DFT results

NbMoS4 (Cm), sheet, 1 layer / PBE+D3(BJ) / energy of cleavage: 0.6 J m⁻²
W2SnSr4O12 (R-3, rhombohedral) / DD-r²SCANH with spin-orbit coupling / lowest direct band-to-band transition energy minus band gap in DD-r2SCANH: 0.05 eV